Computed values

Compound & Symmetry & Functional & Result \\
\hline
Ag$_{2}$RbF$_{5}$ & C2/c & r²SCAN & conventional cell volume 569.3 Å³; number of atoms in the cell 32; volume per atom 17.79 Å³ \\
Sn$_{3}$In$_{7}$ & C2/m & HSEsol & conventional cell volume 514.7 Å³; number of formula units Z 2 \\